DFT results

With SevenNet-l3i5 (machine-learned potential), we obtain for Ta2Ru2GaAl (Amm2) a cell volume of 182.1 Å³, a number of formula units Z of 2 and a volume per atom of 15.17 Å³. With DFT (PBEsol), we obtain for Bi3Sb2Te2 (C2/m) a cell volume (14 atoms) of 474.6 Å³. Calculations on AgTeF6 (Fm-3m) with DFT (PBEsol) yield a cell volume of 624.8 Å³ and a number of formula units Z of 4. Calculations on NaLiTa2O6 (R3) with SevenNet-l3i5 (machine-learned potential) yield a unit-cell volume (hexagonal axes) of 351.1 Å³ and a number of formula units Z of 3. With r2SCAN meta-GGA, we obtain for MgZrO3 (R-3) a cell volume (hexagonal axes) of 348.0 Å³ and a number of atoms in the cell of 30. With DFT (PBEsol), we obtain for Mg3Hg3Se2S4 (Cm) a volume of the conventional unit cell of 601.2 Å³ and a number of atoms in the cell of 24. Calculations on brookite TiO2 (Pbca) with HSE06 hybrid DFT yield a unit cell volume (24 atoms) of 254.9 Å³. With HSE06+D3, we obtain for PoSe2 (P-3m1) a unit cell volume (3 atoms) of 81.57 Å³. With MACE-MPA-0 (machine-learned potential), we obtain for SiO2 (P6222) a unit cell volume (Z = 3) of 125.9 Å³. Calculations on In2TeS4 (I4/m) with PET-OMAD-S (machine-learned potential) yield a volume of the conventional unit cell of 351.4 Å³ and a number of formula units Z of 2. With r2SCAN meta-GGA, we obtain for NaBaNb2O6 (P4/mmm) a unit cell volume (Z = 1) of 130.9 Å³. With DFT (PBEsol), we obtain for TiFeO3 (R3c) a volume of the conventional unit cell (hexagonal axes, Z = 6) of 303.2 Å³. Calculations on BaSrIn (F-43m) with r2SCAN meta-GGA yield a unit cell volume (Z = 4) of 568.9 Å³. With r2SCAN meta-GGA, we obtain for Ca3In2Ga (Cmmm) a unit cell volume (12 atoms) of 323.5 Å³. With r²SCAN+rVV10, we obtain for TaNS (P63mc) a cell volume V of 96.90 Å³ and a number of atoms in the cell of 6. Calculations on GaAs with rSCAN yield a cell volume (8 atoms) of 183.3 Å³. Calculations on Rb2Co2Nb4O13 (C2/m) with PBE+U yield a unit-cell volume of 621.6 Å³, a number of atoms in the cell of 42 and a volume per atom of 14.80 Å³. Calculations on C18H10Cl2N2 (P21/c) with SevenNet-l3i5+D3(BJ) (machine-learned potential) (remark: doubtful: it relaxed to a cell whose proportions differ from the given one's by over 8%) yield a cell volume V (64 atoms) of 640.9 Å³. Calculations on Mg2STe (P-4m2) with PET-MAD-S 1.6 (machine-learned potential) yield a cell volume V of 110.9 Å³, a number of formula units Z of 1 and a volume per atom of 27.73 Å³. With r²SCAN+rVV10, we obtain for Au2BiSb3 (R-3) a volume of the unit cell (hexagonal axes, 36 atoms) of 925.9 Å³. With SCAN+rVV10, we obtain for Sn5Pb4Si3 (P3m1) a volume of the conventional unit cell of 385.9 Å³, a number of formula units Z of 1 and a volume per atom of 32.16 Å³. Calculations on YNi2P2 (I4/mmm) with r2SCAN meta-GGA yield a cell volume of 139.2 Å³ and a number of atoms in the cell of 10. Calculations on Na4CuAgAs2 (C2/m) with r2SCAN meta-GGA yield a volume of the unit cell of 346.7 Å³ and a number of atoms in the cell of 16. Calculations on Pd4As3Se5 (R3) with r2SCAN meta-GGA yield a conventional cell volume (hexagonal axes) of 703.8 Å³, a number of formula units Z of 3 and a volume per atom of 19.55 Å³.